Simulation summary

We ran r2SCAN on ordered Mg0.25Zn0.75O (space group I-42m) and found that its volume per atom is 12 Å3/atom.

When Sc3Zr3MnSb2 (space group P-62m) is calculated with r2SCAN, the magnetisation μ0M is 0.076 T and the Fermi-level spin polarization is 33 %.